Computed values

ZnCrO(PO4) (No. 15) was studied in r2SCAN+U, where its cell volume V equals 359.7 Å³ and its number of atoms in the cell equals 32.
Ga13O6Se9 (C2) was studied in r2SCAN meta-GGA, where its unit cell volume (Z = 4) equals 2271 Å³.
Cr2NiB2 (No. 127) was studied in r2SCAN meta-GGA, where its volume of the unit cell (10 atoms) equals 89.80 Å³.
Within r2SCAN, at 300 K with vibrations, Be2SiO4 (No. 148) is found to have a unit cell volume (hexagonal axes, Z = 18) of 1123 Å³.